Computed values

## Ag2CdSnSeS3 in Pc, no. 7
r2SCAN+rVV10 results
shear modulus: 12 GPa
Young's modulus: 35 GPa

## YAl2Ge2 in P-3m1, no. 164
r²SCAN results
absorption of a small sphere in water (400 to 700 nm): 11 μm²/μm³
absorption of a small sphere in water (700 to 1350 nm): 7.9 μm²/μm³

## LaLuK2F8 in P4/mmm, 1 + 1 superlattice
r²SCAN results
calculated band gap: 7.02 eV

## ZnInAlS4 in I-4, no. 82
r²SCAN results
remark: signs depend on the cell's orientation
piezoelectric strain coefficient (d14): 6.5 pC/N
piezoelectric strain coefficient (d15): 1.7 pC/N
piezoelectric strain coefficient (d31): 1.5 pC/N
piezoelectric strain coefficient (d36): 5.3 pC/N

## ZnTiV(PO4)3 in Cc, no. 9
r2SCAN+U results
hole mass (at 12° from c): 6.7 m_e
hole mass (along b): 6.7 m_e
hole mass (at 12° from the normal to the bc plane): 32 m_e

## α-technetium trichloride
r2SCAN+rVV10 results
electron mass (along c): 43 m_e

## SrZnS2 in Pnma, no. 62
r²SCAN results
electron effective mass: 0.55 m_e

## Mg2Ir2Sn in Immm, no. 71
r²SCAN results
states at the Fermi level: 0.42 per eV per atom

## Pu2H2TeSe in P-3m1, no. 164
r²SCAN results
nearest neighbours (Pu–H): 2.31 Å
nearest neighbours (Pu–Se): 3.01 Å
nearest neighbours (H–Te): 3.15 Å

## YNi2SbO6 in R3, at 300 K
r2SCAN+U results
lattice thermal conductivity (a): 8.9 W/(m K)
lattice thermal conductivity (b): 8.9 W/(m K)
lattice thermal conductivity (c): 9.1 W/(m K)

## Si(SO4)2 in C2/m, no. 12
HSE06 results
calculated band gap: 7.39 eV

## La2Rh4GeSb3 in P-4m2, no. 115
r²SCAN results
magnetic moment: 0.07 μB/atom

## NdV2O6(IO3) in Pbcm, no. 57
r²SCAN results
electron density of states mass: 12 m_e
effective density of conduction states at 300 K: 1.1e+21 per cm³
distance to the next conduction band: 0.00 eV
hole mass: 5.5 m_e
hole density of states mass: 5.9 m_e
effective density of valence states at 300 K: 3.6e+20 per cm³

## ScGeNO2 in Imma, no. 74
PBEsol results
lowest optical phonon at the zone centre (negative if imaginary): -229.5 cm⁻¹

## AgHg2GaS4 in I-42m, no. 121, Sr_Ag
HSE06 results
transition level above valence band (+1/0): 1.19 eV
transition level below conduction band (+1/0): 0.00 eV

## copper(111)/fluorite-structured calcium fluoride (111)
r2SCAN+rVV10 results
remark: this method failed a lab check: a work of adhesion's change between two substrates
work of separation: 0.430 J/m²
work of adhesion (at most twice the metal's surface energy): 0.430 J/m²
contact angle: 140 degrees
measured: Cu on CaF2: work of adhesion 0.3 J/m² (1593 K, liquid metal, in helium, contact angle)

## WAl5 in P6322, no. 182
r²SCAN results
resistivity from phonons at 300 K (in the basal plane): 9.832 μΩ cm
resistivity from phonons at 300 K (along c): 13.97 μΩ cm
electron-phonon coupling constant λ: 0.169
electrons' mean free path at 300 K: 23.48 nm

## AgCuGa2O4 in P-6m2, no. 187, V_Ga, growth conditions giving the lowest defect formation energy
r2SCAN with HSE06 band edges results
remark: further charges may be stable
formation energy with Fermi level in mid gap: 3.74 eV

## hexagonal SrPd5(0001) covered by face-centered cubic platinum(111)
r2SCAN+rVV10 results
work of separation: 3.53 J/m²
shortest distance across: 2.72 Å
contact potential: 0.626 eV

## Mg2Pb3S5 in R-3m, no. 166, uniaxial ε_[1-100] = +2%, ε_⊥ = 0
r²SCAN results
lowest optical phonon at the zone centre (negative if imaginary): 34.33 cm⁻¹

## Sr3InAlSi2 in Imm2, no. 44
r²SCAN results
interband ε2 (0.5 eV): 6.0
interband ε2 (0.75 eV): 7.3
interband ε2 (1 eV): 11
interband ε2 (1.25 eV): 9.3
interband ε2 (1.5 eV): 8.2
interband ε2 (2 eV): 12

## Ru2PdPt3 in P4/mmm
r²SCAN results
log moment slope with log volume: 11.5
hydrostatic bulk modulus: 252 GPa

## Sc3GeN in Pm-3m
r²SCAN results
interband ε2 (0.5 eV): 2.2
interband ε2 (0.75 eV): 2.3
interband ε2 (1 eV): 20
interband ε2 (1.25 eV): 35
interband ε2 (1.5 eV): 22
interband ε2 (2 eV): 6.5

## Sr4N2IBr in R-3m
r2SCAN+rVV10 results
shear modulus: 31 GPa
Young's modulus: 77 GPa